Computed values

KAlSiSe4 in I222 by AFQMC on cohesion (against r2SCAN+rVV10) -> change in cohesive energy on going from DFT to auxiliary-field QMC -0.06 eV atom⁻¹
barium strontium oxide Ba5SrO6 in C2/m by AFQMC on cohesion (against r2SCAN) -> change in cohesive energy on going from DFT to auxiliary-field QMC -0.09 eV atom⁻¹
CaTiN2 in Pmmn by AFQMC on cohesion (against r2SCAN) -> change in cohesive energy on going from DFT to auxiliary-field QMC -0.22 eV atom⁻¹